1. AgCuIn2Se4 in I-4, #82, mobile holes (h⁺): r²SCAN with spin–orbit coupling (remark: The undoped crystal's own electrons and holes change the coefficient by 10 μV/K or more up to 10¹⁸ per cm³ at 300 K, up to 10¹⁹ at 600 K and up to 10²⁰ at 900 K, and the second set's often at heavier doping and lower temperature too. Those values, of which some even have their sign reversed, hang on the gap, and on giving electrons and holes the same relaxation time. r2SCAN usually makes a gap too narrow. HSE06 gives these bands a gap of 0.77 eV) Seebeck coefficient at 600 K (doping 1e+18 per cm³) -92 μV/K, Seebeck coefficient at 600 K (doping 1e+19 per cm³) 133 μV/K, Seebeck coefficient at 600 K (doping 1e+20 per cm³) 268 μV/K, Seebeck coefficient at 600 K (doping 1e+21 per cm³) 124 μV/K
2. K2AgAs in Cmcm, #63, electrons in the conduction band: HSE06 with spin–orbit coupling Seebeck coefficient at 600 K (doping 1e+18 per cm³) -510 μV/K, Seebeck coefficient at 600 K (doping 1e+19 per cm³) -315 μV/K, Seebeck coefficient at 600 K (doping 1e+20 per cm³) -147 μV/K, Seebeck coefficient at 600 K (doping 1e+21 per cm³) -61 μV/K
3. Ba5As2O2 in Ima2, #46, electrons in the conduction band: r²SCAN with spin–orbit coupling Seebeck coefficient at 600 K (doping 1e+18 per cm³) -482 μV/K, Seebeck coefficient at 600 K (doping 1e+19 per cm³) -291 μV/K, Seebeck coefficient at 600 K (doping 1e+20 per cm³) -146 μV/K, Seebeck coefficient at 600 K (doping 1e+21 per cm³) -62 μV/K
4. ordered CaSe0.25S0.75 in P4/mmm, #123, electrons in the conduction band: HSE06 with spin–orbit coupling Seebeck coefficient at 600 K (doping 1e+18 per cm³) -583 μV/K, Seebeck coefficient at 600 K (doping 1e+19 per cm³) -386 μV/K, Seebeck coefficient at 600 K (doping 1e+20 per cm³) -196 μV/K, Seebeck coefficient at 600 K (doping 1e+21 per cm³) -62 μV/K
5. layered perovskite Li2SrTa2O7 in I4/mmm, #139, electrons in the conduction band: r²SCAN with spin–orbit coupling Seebeck coefficient at 600 K (doping 1e+18 per cm³) -568 μV/K, Seebeck coefficient at 600 K (doping 1e+19 per cm³) -371 μV/K, Seebeck coefficient at 600 K (doping 1e+20 per cm³) -183 μV/K, Seebeck coefficient at 600 K (doping 1e+21 per cm³) -43 μV/K
6. Sr2MgBiSb in Cmc21, #36, electrons in the conduction band: r²SCAN with spin–orbit coupling (remark: The undoped crystal's own electrons and holes change the coefficient by 10 μV/K or more up to 10¹⁸ per cm³ at 900 K, and the second set's often at heavier doping and lower temperature too. Those values hang on the gap, and on giving electrons and holes the same relaxation time. r2SCAN usually makes a gap too narrow. HSE06 gives these bands a gap of 0.88 eV) Seebeck coefficient at 600 K (doping 1e+18 per cm³) -474 μV/K, Seebeck coefficient at 600 K (doping 1e+19 per cm³) -280 μV/K, Seebeck coefficient at 600 K (doping 1e+20 per cm³) -114 μV/K, Seebeck coefficient at 600 K (doping 1e+21 per cm³) -54 μV/K
7. Ca2Ga2SiO6(OH)2 in I-42m, #121, mobile holes (h⁺): r²SCAN with spin–orbit coupling (remark: The holes are so heavy that they may hop rather than move in bands, which the calculation assumes) Seebeck coefficient at 600 K (doping 1e+18 per cm³) 823 μV/K, Seebeck coefficient at 600 K (doping 1e+19 per cm³) 625 μV/K, Seebeck coefficient at 600 K (doping 1e+20 per cm³) 426 μV/K, Seebeck coefficient at 600 K (doping 1e+21 per cm³) 225 μV/K
8. Zr3Pd4As4 in Pm, #6, mobile holes (h⁺): r²SCAN with spin–orbit coupling (remark: The undoped crystal's own electrons and holes change the coefficient by 10 μV/K or more up to 10²⁰ per cm³ at 300 K, up to 10²¹ at 600 K and up to 10²¹ at 900 K, and the second set's often at heavier doping and lower temperature too. Those values, of which some even have their sign reversed, hang on the overlap, and on giving electrons and holes the same relaxation time. r2SCAN can close a real gap. HSE06 gives these bands no gap) Seebeck coefficient at 600 K (doping 1e+18 per cm³) 2 μV/K, Seebeck coefficient at 600 K (doping 1e+19 per cm³) 2 μV/K, Seebeck coefficient at 600 K (doping 1e+20 per cm³) 7 μV/K, Seebeck coefficient at 600 K (doping 1e+21 per cm³) 35 μV/K
9. AgAuGa2Te4 in I-4, #82, mobile holes (h⁺): r²SCAN with spin–orbit coupling (remark: The undoped crystal's own electrons and holes change the coefficient by 10 μV/K or more up to 10¹⁸ per cm³ at 300 K, up to 10¹⁹ at 600 K and up to 10¹⁹ at 900 K, and the second set's often at heavier doping and lower temperature too. Those values, of which some even have their sign reversed, hang on the gap, and on giving electrons and holes the same relaxation time. r2SCAN usually makes a gap too narrow. HSE06 gives these bands a gap of 0.58 eV) Seebeck coefficient at 600 K (doping 1e+18 per cm³) -17 μV/K, Seebeck coefficient at 600 K (doping 1e+19 per cm³) 277 μV/K, Seebeck coefficient at 600 K (doping 1e+20 per cm³) 155 μV/K, Seebeck coefficient at 600 K (doping 1e+21 per cm³) 63 μV/K
10. C6H12Cl2GeSe2 in Cmc21, #36, mobile holes (h⁺): r²SCAN with spin–orbit coupling Seebeck coefficient at 600 K (doping 1e+18 per cm³) 710 μV/K, Seebeck coefficient at 600 K (doping 1e+19 per cm³) 511 μV/K, Seebeck coefficient at 600 K (doping 1e+20 per cm³) 312 μV/K, Seebeck coefficient at 600 K (doping 1e+21 per cm³) 104 μV/K
11. Co3InSnS2 in R-3m, #166, electrons in the conduction band: HSE06 with spin–orbit coupling Seebeck coefficient at 600 K (doping 1e+18 per cm³) -117 μV/K, Seebeck coefficient at 600 K (doping 1e+19 per cm³) -596 μV/K, Seebeck coefficient at 600 K (doping 1e+20 per cm³) -416 μV/K, Seebeck coefficient at 600 K (doping 1e+21 per cm³) -222 μV/K
12. AgZn2GaSe4 in Pm, #6, mobile holes (h⁺): HSE06 with spin–orbit coupling Seebeck coefficient at 600 K (doping 1e+18 per cm³) 523 μV/K, Seebeck coefficient at 600 K (doping 1e+19 per cm³) 366 μV/K, Seebeck coefficient at 600 K (doping 1e+20 per cm³) 187 μV/K, Seebeck coefficient at 600 K (doping 1e+21 per cm³) 63 μV/K
13. behoite (beryllium dihydroxide), electrons in the conduction band: HSE06 with spin–orbit coupling Seebeck coefficient at 600 K (doping 1e+18 per cm³) -503 μV/K, Seebeck coefficient at 600 K (doping 1e+19 per cm³) -307 μV/K, Seebeck coefficient at 600 K (doping 1e+20 per cm³) -131 μV/K
14. SrSnS2 in P21/c, #14, mobile holes (h⁺): r²SCAN with spin–orbit coupling Seebeck coefficient at 600 K (doping 1e+18 per cm³) 509 μV/K, Seebeck coefficient at 600 K (doping 1e+19 per cm³) 315 μV/K, Seebeck coefficient at 600 K (doping 1e+20 per cm³) 147 μV/K, Seebeck coefficient at 600 K (doping 1e+21 per cm³) 69 μV/K
15. Bi2TiO5 in Pnma, electrons: r²SCAN with spin–orbit coupling Seebeck coefficient at 600 K (doping 1e+18 per cm³) -718 μV/K, Seebeck coefficient at 600 K (doping 1e+19 per cm³) -520 μV/K, Seebeck coefficient at 600 K (doping 1e+20 per cm³) -322 μV/K, Seebeck coefficient at 600 K (doping 1e+21 per cm³) -133 μV/K
16. CsSi(P2O7)F in P21, holes: HSE06 with spin–orbit coupling (remark: The holes are so heavy that they may hop rather than move in bands, which the calculation assumes) Seebeck coefficient at 600 K (doping 1e+18 per cm³) 792 μV/K, Seebeck coefficient at 600 K (doping 1e+19 per cm³) 594 μV/K, Seebeck coefficient at 600 K (doping 1e+20 per cm³) 395 μV/K, Seebeck coefficient at 600 K (doping 1e+21 per cm³) 193 μV/K
17. PbSnS3 in Pnma, #62, electrons in the conduction band: r²SCAN with spin–orbit coupling (remark: The undoped crystal's own electrons and holes change the coefficient by 10 μV/K or more up to 10¹⁸ per cm³ at 900 K, and the second set's often at heavier doping and lower temperature too. Those values hang on the gap, and on giving electrons and holes the same relaxation time. r2SCAN usually makes a gap too narrow. HSE06 gives these bands a gap of 1.56 eV) Seebeck coefficient at 600 K (doping 1e+18 per cm³) -667 μV/K, Seebeck coefficient at 600 K (doping 1e+19 per cm³) -469 μV/K, Seebeck coefficient at 600 K (doping 1e+20 per cm³) -274 μV/K, Seebeck coefficient at 600 K (doping 1e+21 per cm³) -96 μV/K
18. silver orthovanadate in C2/c, #15, mobile holes (h⁺): HSE06 with spin–orbit coupling Seebeck coefficient at 600 K (doping 1e+18 per cm³) 697 μV/K, Seebeck coefficient at 600 K (doping 1e+19 per cm³) 499 μV/K, Seebeck coefficient at 600 K (doping 1e+20 per cm³) 303 μV/K, Seebeck coefficient at 600 K (doping 1e+21 per cm³) 122 μV/K
19. lanthanum metaborate in C2/c, #15, mobile holes (h⁺): r²SCAN with spin–orbit coupling Seebeck coefficient at 600 K (doping 1e+18 per cm³) 784 μV/K, Seebeck coefficient at 600 K (doping 1e+19 per cm³) 586 μV/K, Seebeck coefficient at 600 K (doping 1e+20 per cm³) 387 μV/K, Seebeck coefficient at 600 K (doping 1e+21 per cm³) 189 μV/K
20. tantalum dioxide fluoride in Imma, #74, electrons in the conduction band: r²SCAN with spin–orbit coupling Seebeck coefficient at 600 K (doping 1e+18 per cm³) -614 μV/K, Seebeck coefficient at 600 K (doping 1e+19 per cm³) -419 μV/K, Seebeck coefficient at 600 K (doping 1e+20 per cm³) -242 μV/K, Seebeck coefficient at 600 K (doping 1e+21 per cm³) -112 μV/K
21. InSb2S4Cl in C2/m, #12, mobile holes (h⁺): r²SCAN with spin–orbit coupling Seebeck coefficient at 600 K (doping 1e+18 per cm³) 700 μV/K, Seebeck coefficient at 600 K (doping 1e+19 per cm³) 502 μV/K, Seebeck coefficient at 600 K (doping 1e+20 per cm³) 308 μV/K, Seebeck coefficient at 600 K (doping 1e+21 per cm³) 142 μV/K
22. Ag6SeSF2 in P1, #1, mobile holes (h⁺): HSE06 with spin–orbit coupling Seebeck coefficient at 600 K (doping 1e+18 per cm³) 638 μV/K, Seebeck coefficient at 600 K (doping 1e+19 per cm³) 440 μV/K, Seebeck coefficient at 600 K (doping 1e+20 per cm³) 245 μV/K, Seebeck coefficient at 600 K (doping 1e+21 per cm³) 74 μV/K
23. Hg4BeSe5 in I-4, #82, mobile holes (h⁺): HSE06 with spin–orbit coupling Seebeck coefficient at 600 K (doping 1e+18 per cm³) 541 μV/K, Seebeck coefficient at 600 K (doping 1e+19 per cm³) 390 μV/K, Seebeck coefficient at 600 K (doping 1e+20 per cm³) 206 μV/K, Seebeck coefficient at 600 K (doping 1e+21 per cm³) 83 μV/K
24. Sr5P4 in Cmce, #64, electrons in the conduction band: r²SCAN with spin–orbit coupling (remark: The undoped crystal's own electrons and holes change the coefficient by 10 μV/K or more up to 10¹⁸ per cm³ at 900 K, and the second set's often at heavier doping and lower temperature too. Those values hang on the gap, and on giving electrons and holes the same relaxation time. r2SCAN usually makes a gap too narrow. HSE06 gives these bands a gap of 1.49 eV) Seebeck coefficient at 600 K (doping 1e+18 per cm³) -763 μV/K, Seebeck coefficient at 600 K (doping 1e+19 per cm³) -565 μV/K, Seebeck coefficient at 600 K (doping 1e+20 per cm³) -367 μV/K, Seebeck coefficient at 600 K (doping 1e+21 per cm³) -166 μV/K
25. SrZr2F10 in C2/c, #15, electrons in the conduction band: HSE06 with spin–orbit coupling Seebeck coefficient at 600 K (doping 1e+18 per cm³) -737 μV/K, Seebeck coefficient at 600 K (doping 1e+19 per cm³) -539 μV/K, Seebeck coefficient at 600 K (doping 1e+20 per cm³) -341 μV/K, Seebeck coefficient at 600 K (doping 1e+21 per cm³) -149 μV/K
26. Ag2HgSiSe4 in I-42m, #121, electrons in the conduction band: HSE06 with spin–orbit coupling Seebeck coefficient at 600 K (doping 1e+18 per cm³) -319 μV/K, Seebeck coefficient at 600 K (doping 1e+19 per cm³) -144 μV/K, Seebeck coefficient at 600 K (doping 1e+20 per cm³) -52 μV/K
27. lead tetroxide in P42/mbc, #135, mobile holes (h⁺): r²SCAN with spin–orbit coupling Seebeck coefficient at 600 K (doping 1e+18 per cm³) 728 μV/K, Seebeck coefficient at 600 K (doping 1e+19 per cm³) 530 μV/K, Seebeck coefficient at 600 K (doping 1e+20 per cm³) 332 μV/K, Seebeck coefficient at 600 K (doping 1e+21 per cm³) 139 μV/K
28. NaZnSiO3(OH) in P212121, electrons: HSE06 with spin–orbit coupling Seebeck coefficient at 600 K (doping 1e+18 per cm³) -482 μV/K, Seebeck coefficient at 600 K (doping 1e+19 per cm³) -287 μV/K, Seebeck coefficient at 600 K (doping 1e+20 per cm³) -115 μV/K
29. β-ruthenium tetraphosphide in P-1, #2, mobile holes (h⁺): r²SCAN with spin–orbit coupling (remark: The undoped crystal's own electrons and holes change the coefficient by 10 μV/K or more up to 10¹⁸ per cm³ at 900 K, and the second set's often at heavier doping and lower temperature too. Those values hang on the gap, and on giving electrons and holes the same relaxation time. r2SCAN usually makes a gap too narrow. HSE06 gives these bands a gap of 1.92 eV) Seebeck coefficient at 600 K (doping 1e+18 per cm³) 700 μV/K, Seebeck coefficient at 600 K (doping 1e+19 per cm³) 502 μV/K, Seebeck coefficient at 600 K (doping 1e+20 per cm³) 306 μV/K, Seebeck coefficient at 600 K (doping 1e+21 per cm³) 126 μV/K
30. sodium rhodanide in Pnma, #62, electrons in the conduction band: HSE06 with spin–orbit coupling Seebeck coefficient at 600 K (doping 1e+18 per cm³) -743 μV/K, Seebeck coefficient at 600 K (doping 1e+19 per cm³) -545 μV/K, Seebeck coefficient at 600 K (doping 1e+20 per cm³) -348 μV/K, Seebeck coefficient at 600 K (doping 1e+21 per cm³) -164 μV/K
31. Ag2CdSiO4 in I-4, holes: HSE06 with spin–orbit coupling Seebeck coefficient at 600 K (doping 1e+18 per cm³) 611 μV/K, Seebeck coefficient at 600 K (doping 1e+19 per cm³) 413 μV/K, Seebeck coefficient at 600 K (doping 1e+20 per cm³) 222 μV/K, Seebeck coefficient at 600 K (doping 1e+21 per cm³) 77 μV/K
32. Zr3Pd4Bi2Sb2 in I-42m, #121, mobile holes (h⁺): HSE06 with spin–orbit coupling Seebeck coefficient at 600 K (doping 1e+18 per cm³) 660 μV/K, Seebeck coefficient at 600 K (doping 1e+19 per cm³) 467 μV/K, Seebeck coefficient at 600 K (doping 1e+20 per cm³) 275 μV/K, Seebeck coefficient at 600 K (doping 1e+21 per cm³) 112 μV/K